First-principles data

| Compound | Symmetry | Case | Method | Remark | Result |
|---|---|---|---|---|---|
| EuPd2(SO4)4 | C2/m | - | r²SCAN | - | volume 14 A^3/atom |
| MoNi4Pd3 | I4/mmm | - | r²SCAN | - | average interband ε₂ between 800 and 2500 nm 82 |
| tetragonal ScZn2LiSe4 | I-42m, no. 121 | in the LiZn2GaSe4 lattice | MACE-MPA-0 (machine-learned potential) | - | lowest ω_opt(Γ) (< 0 if imaginary) 57.04 cm-1 |
| ZrScMg | - | (100) slab, thickness ≈ 8 Å, Al substituted for the outermost Mg | PBEsol | - | mean distance to the closest neighbouring atom 2.960 Å; thickness excluding van der Waals radii 6.388 Å; separation between a replacement atom and the closest atom in the rest of the thin film 2.921 Å |
| cubic RbGeI3(100) on a tetragonal BaHfN2(001) substrate | - | - | r2SCAN+rVV10 | - | interfacial work of separation 0.869 J m-2; shortest nearest-neighbour distance across the interface 1.81 Å; interface dipole barrier 2.34 eV |
| kesterite-type ZnAg2GeS4 | - | hole-type charge carriers | r2SCAN + spin-orbit coupling | - | Seebeck coefficient S at T = 900 K and doping concentration 1e+18 cm⁻³ 788 uV/K; Seebeck coefficient S at T = 900 K and doping concentration 1e+19 cm⁻³ 592 uV/K; Seebeck coefficient S at T = 900 K and doping concentration 1e+20 cm⁻³ 394 uV/K; Seebeck coefficient S at T = 900 K and doping concentration 1e+21 cm⁻³ 200 uV/K |
| monoclinic PuCs2Cl4F2 | C2/m, no. 12 | - | r2SCAN+rVV10 | - | local magnetic moment on Pu 3.46 μ_B |
| Ba3NiRuSbO9 | P-3m1 | - | r2SCAN+U | - | in-plane (ab) hole effective mass 3.8 mₑ |
| tetragonal Al4Au3Sr | P4/mmm, no. 123 | - | r²SCAN | - | distance between the nearest gold and aluminum atoms 2.59 Å; distance between the nearest strontium and gold atoms 3.36 Å |
| orthorhombic InMn2O5 | Cmcm, no. 63 | - | r2SCAN+U | - | E_form -1.8 eV atom⁻¹ |
| orthorhombic CuPdYCa | Amm2, no. 38 | - | r²SCAN | - | electric field gradient Vzz at Ca 0.59 ×10²¹ V/m²; asymmetry parameter of the electric field gradient at Ca 0.58; Ca NQCC (absolute value) 0.578 MHz; highest NQR transition frequency for Ca 0.120 MHz; electric field gradient Vzz at Y -4.35 ×10²¹ V/m²; asymmetry parameter of the electric field gradient at Y 0.91 |
| Cs2LiScCl6 | R-3m | holes | r2SCAN + spin-orbit coupling | - | Seebeck coefficient S at room temperature and doping concentration 1e+18 cm⁻³ 616 uV/K; Seebeck coefficient S at room temperature and doping concentration 1e+19 cm⁻³ 420 uV/K; Seebeck coefficient S at room temperature and doping concentration 1e+20 cm⁻³ 240 uV/K; Seebeck coefficient S at room temperature and doping concentration 1e+21 cm⁻³ 133 uV/K |
| tetragonal Al5Ag | P4/mmm, no. 123 | - | r²SCAN | - | absorptive part of the interband relative permittivity at 3 eV 8.6; absorptive part of the interband relative permittivity at 5 eV 1.7 |
| (010) orthorhombic Al4Ni2ScCa surface | Amm2, no. 38 | d_slab = 10.0 Å | optPBE-vdW | doubtful: it includes the strain energy of another functional's geometry | E_surf 1.5 J m-2 |
| monoclinic V2HoCaO6 | P21, no. 4 | - | HSE06, on the structure from r2SCAN+U, of the electrons alone, at long wavelengths | - | refraction index 2.338; double refraction 0.121 |
| cubic VCsCl6 | F-43m, no. 216 | - | HSE06 | - | computed electronic band gap 2.2 eV |
| (102) orthorhombic TaCuS3 surface | Pnma, no. 62 | Cu termination above S, S, S, Ta, Ta, S and Cu, from the bulk band edges | r²SCAN | - | conduction band minimum below the vacuum level 4.7 eV |
| orthorhombic AlZr2Hf3 | Cmmm, no. 65 | - | r²SCAN | - | electric field gradient Vzz at Zr -1.14 ×10²¹ V/m²; asymmetry parameter of the electric field gradient at Zr 0.27; Zr NQCC (absolute value) 4.85 MHz; highest NQR transition frequency for Zr 1.43 MHz; electric field gradient Vzz at Al 0.68 ×10²¹ V/m²; asymmetry parameter of the electric field gradient at Al 0.35 |
| rhombohedral SnIn12Mg7 | R-3, no. 148 | - | r²SCAN | - | ρλ product along the least favorable axis 16.1 ×10⁻¹⁶ Ω m² |
| triclinic Ru3La3Sr8O21 | P1, no. 1 | - | HSE06 | - | computed Eg (direct) 0.88 eV |
| trigonal MoCrSi4C6 | P3m1, no. 156 | - | r²SCAN | - | lowest ω_opt(Γ) (< 0 if imaginary) 86.19 cm-1 |
| rhombohedral CuSbS3 | R-3, no. 148 | vacant Cu site (Va_Cu) | r2SCAN+rVV10 with HSE06 band edges | - | unpaired electron number in the q = 0 state 1; unpaired electron number in the q = -1 state 0.00 |
| tetragonal Al9Rh2Y | I41/amd, no. 141 | - | r²SCAN | - | bulk modulus B0 119 GPa |
| monoclinic CrCsP2O7 | P21/c, no. 14 | for T = 600 K | r2SCAN+U | - | phonon frequency below which 50% of the heat is carried for a grain size of 100 nm 89 cm-1; phonon frequency below which 90% of the heat is carried for a grain size of 100 nm 485 cm-1 |
| Ba4In2Te2Se5 | P4/mbm | In vacancy | r2SCAN+rVV10 with HSE06 band edges | - | ZPL energy for electron capture by the -2 charge state 1.12 eV; lattice relaxation energy for electron capture by the -2 charge state 0.61 eV; average phonon energy for electron capture in charge state -2 16 meV; lower limit of the Huang-Rhys parameter for electron capture at q = -2 38.5; classical barrier height Eb for radiationless electron capture at defect charge -2 0.11 eV; Eem (radiative e⁻ capture, initial charge -2) 0.51 eV |
| orthorhombic Pb2OClF(001)/rhombohedral Al2O3(01-12) heterointerface | - | - | r2SCAN+rVV10 with HSE06 band edges | - | VBM of Pb2OClF relative to Al2O3 0.705 eV; CBM of Pb2OClF relative to Al2O3 -4.15 eV |
| hexagonal Sn3Zr5Te | P63/mcm, no. 193 | - | r²SCAN | - | Zr 4d PDOS per atom integrated over occupied states 3.2; DOS-weighted average of E − EF over occupied Zr 4d states -2.00 eV; Sn 5s PDOS per atom integrated over occupied states 1.3; DOS-weighted average of E − EF over occupied Sn 5s states -7.94 eV; Sn 5p PDOS per atom integrated over occupied states 3.0; DOS-weighted average of E − EF over occupied Sn 5p states -2.71 eV |
| monoclinic Bi2La4AsSe | P2/m, no. 10 | - | r2SCAN+rVV10 | - | volume 32 A^3/atom |
| trigonal W4V2Nb3 | P-3m1, no. 164 | - | r²SCAN | - | spectral reflectance R(λ) at 450 nm 58 %; spectral reflectance R(λ) at 550 nm 58 %; spectral reflectance R(λ) at 633 nm 60 %; spectral reflectance R(λ) at 650 nm 60 % |
| Sr2PdF6 | Cmce | at 300 K | r²SCAN | - | κL 3.4 W/m-K; lattice thermal conductivity κl in the absence of isotopic disorder 3.4 W/m-K; lattice thermal conductivity κL for 100 nm grains 2.4 W/m-K; thermal diffusivity α (lattice only) 1.4 mm²/s; volumetric heat capacity at constant volume 2.35 MJ/(m³ K); heat-capacity-weighted anharmonic linewidth (% of frequency) 3.7 |
| rhombohedral Fe3Sb4O6F6 | R3m, no. 160 | - | r2SCAN+U | - | convex hull distance ΔE_hull 7 meV atom⁻¹; mass density 5.04 g/cm³; E_form (SOC) -1.974 eV atom⁻¹ |
| cubic V2RbCsAs4 | F-43m, no. 216 | - | HSE06 | - | near-Fermi-level density of states (DOS, window half-width ≈ 0.2 eV) 0.431 states/eV per atom |